First-principles data

Calculations on MgAgAlSe3 (Cm) (ordered, space group Cm, 57% unlike pairs) with r2SCAN+rVV10 (remark: doubtful: it includes the strain energy of another functional's geometry) yield a ΔE relative to the Cm ordered structure (71% unlike pairs) of 67.51 meV per atom.